With r²SCAN, we obtain for CaIn3Sn (Cmcm) a Vzz(Ca) of 0.86 ×10²¹ V/m², an electric field gradient asymmetry η at the calcium nucleus of 0.53, a magnitude of e²qQ/h at the Ca site of 0.846 MHz, a maximum calcium nuclear quadrupole resonance (NQR) frequency of 0.176 MHz, a Vzz(Sn) of -7.07 ×10²¹ V/m² and an electric field gradient asymmetry η at the tin nucleus of 0.05. Calculations on PrMnRhSi2 (I-4m2) with r²SCAN yield a modulus of rigidity (G) of 81 GPa and an elastic modulus (E) of 199 GPa. With r²SCAN, we obtain for YCo2B2 (I4/mmm) a modulus of rigidity (G) of 114 GPa and an elastic modulus (E) of 275 GPa. With r2SCAN with spin–orbit coupling, we obtain for n-type conduction in BaZnCl4 (Pbcn) a maximum power factor per unit relaxation time (PF/τ) at 300 K of 7.9 ×10¹⁰ W/(m K² s), a maximum power factor per unit relaxation time (PF/τ) at 600 K of 16 ×10¹⁰ W/(m K² s) and a maximum power factor per unit relaxation time (PF/τ) at 900 K of 23 ×10¹⁰ W/(m K² s). With r²SCAN, we obtain for the (01-12) surface of PtGaAl (R-3m) a work function of 4.25 eV. With r²SCAN, we obtain for TaRu2Zn (Fm-3m) a position of the reflectivity dip of 470 nm and a reflectivity at the dip wavelength of 45 %. With r2SCAN+rVV10, we obtain for ReO2F3 (P21/c) a bulk-to-shear modulus ratio of 1.31, a P-wave velocity VP of 2.65 km/s, a vt of 1.63 km/s, an average sound speed v_avg of 1.80 km/s, a Debye temperature of 227 K and a glass limit of κ_lat of 0.59 W/(m K). Calculations on n-type conduction in Cd3O2Cl2 (P21/c) with r2SCAN with spin–orbit coupling yield a Seebeck coefficient α for a doping density of 1e+18/cm³ at 900 K of -458 μV K⁻¹, a Seebeck coefficient α for a doping density of 1e+19/cm³ at 900 K of -264 μV K⁻¹ and a Seebeck coefficient α for a doping density of 1e+20/cm³ at 900 K of -102 μV K⁻¹. With r²SCAN, we obtain for HfTi6Sn6 (P6/mmm) a V/N of 20.3 Å3/atom. With r2SCAN, against HSE06's band edges, we obtain for a Co_Al center in monoclinic aluminum niobate a donor CTL below the CB minimum of 3.47 eV, an acceptor ionisation energy (EA − EV) of 3.49 eV and an ionisation energy of the defect's deepest level with respect to the closer band edge of 1.64 eV. With r²SCAN, we obtain for an O_N center in zincblende boron nitride a metastable ε(+1/0) − Ev of 4.78 eV and a metastable ε(0/-1) − Ev of 4.87 eV. With GGA-PBEsol, we obtain for Ta5AlSb2 (I4/mcm) a crystallographic density Dx of 13.67 g/cm3, a decomposition energy ΔEd (compound minus competing phases) of 50 meV atom⁻¹ and a Fermi-level density of states of 0.40 per eV per atom.